First-principles data

Formula, Symmetry, Method, Volume-specific absorption cross-section σ_abs/V of a small sphere in H₂O (400–700 nm) [μm²/μm³], Volume-specific absorption cross-section σ_abs/V of a small sphere in H₂O (700–1350 nm) [μm²/μm³]
Zn2AgPd, P2/m, r2SCAN, 33, 1.4
Cu2Pt7Y3, R-3m, r2SCAN, 14, 4.1
Ag4Sb, I4/m, r2SCAN, 17, 4.1
In2Rh3Se2, R-3m, r2SCAN, 15, 4.3